1. Ca<sub>2</sub>AlSbO<sub>6</sub> in #14: r2SCAN static dielectric constant 14.7
2. Ca<sub>2</sub>HgF<sub>6</sub> in #71: PBEsol static dielectric constant 9.2
3. KNaMg<sub>2</sub>As<sub>2</sub> in #99: PBEsol (remark: doubtful) static dielectric constant 15.7
4. CsGaPH in #156: PBEsol static dielectric constant 11.5
5. hexagonal BiPO<sub>4</sub> in #152: r2SCAN static dielectric constant 20.8
6. Na<sub>4</sub>LiInO<sub>4</sub> in #5: r2SCAN static dielectric constant 7.7
7. SrLa<sub>2</sub>PbO<sub>6</sub> in #148, lattice parameters set to SrLa<sub>2</sub>SnO<sub>6</sub> values: r2SCAN static dielectric constant 24.4
8. Na2S2O3 in P21/c: r2SCAN static dielectric constant 5.9
9. YBiO<sub>4</sub> in #13: r2SCAN static dielectric constant 23.1
10. Na2UTeO7 in Ama2: r2SCAN static dielectric constant 12.8
11. GeTeSe in #1: r²SCAN and r²SCAN+rVV10 static dielectric constant 17.0
12. SrBiNbO<sub>6</sub> in #163: r2SCAN static dielectric constant 19.4